DFT results

formula & space group & functional & remark & result \\
\hline
Pd8SbTe2 & C2/m & r2SCAN & - & unscreened Drude plasma energy 4.11 eV; lowest bare plasma energy over all polarisations 3.08 eV; lowest plasmon frequency 13.09 eV; negative of the ratio of the real to the imaginary part of the permittivity at 633 nm 0.25; total solar absorptance of an opaque surface 43 %; fraction of daylight transmitted by a 10-nm-thick film 31 % \\
CrFe$_3$B$_2$ & Fmm2 & r2SCAN & - & mean Bader basin volume V$_{Bader}$ of Cr 9.1 Å^3; mean Bader basin volume V$_{Bader}$ of Fe 9.9 Å^3; mean Bader basin volume V$_{Bader}$ of B 8.1 Å^3 \\
GaBr$_2$I & C2/m & r2SCAN & doubtful & hole effective mass m$_h$* harmonically averaged over directions 1.516 m0 \\
KCaSF & Pnma & r2SCAN & - & bulk modulus K 28 GPa \\